DFT results

DFT (PBE) gives SiC3 (P-4m2, #115) a unit cell volume of 32.30 Å³ and a number of atoms in the cell of 4.

DFT (r2SCAN) predicts that TaRb3Te4 (I-43m, #217) has a unit cell volume of 697.6 Å³ and a number of formula units Z of 2.

DFT (r2SCAN) gives TaTiCsO5 (Pnma, #62) a unit cell volume of 496.6 Å³ and a number of atoms in the cell of 32.

PET-OMat-S (machine-learned potential) gives Ga3InSbAs3 (P3m1, #156) a unit cell volume of 214.7 Å³ and a number of atoms in the cell of 8.